Computed values

Q: What does HSE06 give for intermetallic NiAg<sub>2</sub> in I4/mmm?
A: The unit cell volume is 90.92 Å³, the number of atoms in the cell is 6 and the volume per atom is 15.15 Å³.

Task: estimate the GFN1-xTB (tight binding) result for Ti<sub>2</sub>Pt<sub>3</sub>Se<sub>10</sub> (titanium platinum selenide) in P-3m1.
Answer: volume of the conventional unit cell (15 atoms) 280.8 Å³

Task: estimate the PBEsol result for NbTiN<sub>2</sub> (niobium titanium nitride) in P-6.
Answer: volume of the conventional unit cell 130.0 Å³ and number of atoms in the cell 12

Q: What does PBE+D3(BJ) give for WMoSe<sub>2</sub>S<sub>2</sub> in P-6m2?
A: The unit cell volume (6 atoms) is 110.9 Å³.